Computed values

crystal & symmetry & system & theory & remark & result \\
\hline
NdZnAsO & P4/nmm & (102) slab, ZnO-terminated, with As beneath & r2SCAN & 4f levels left out & height of occupied surface states above the valence-band maximum (VBM) 0.24 eV; mean of the two principal surface stresses (tension positive) 1.4 N/m \\
ZnTiN2 (zinc titanium nitride) & I-42d & - & DD-r2SCANH & - & calculated band-gap energy 2.9 eV \\
Y3AgO6 (yttrium silver oxide) & P-1 & at 600 K & r2SCAN & - & a-axis κ_ph within one 100 nm crystallite 3.3 W/mK; single-grain lattice thermal conductivity κ_l (b axis, 100 nm grain) 3.7 W/mK; κ_L ∥ c (within one 100 nm grain) 3.0 W/mK \\
intermetallic Sr3Ir4Zn2 & C2/m & - & r2SCAN & - & optical absorption per unit volume of a small spherical particle in water between 400 and 700 nm 15 μm²/μm³; optical absorption per unit volume of a small spherical particle in water between 700 and 1350 nm 6.4 μm²/μm³ \\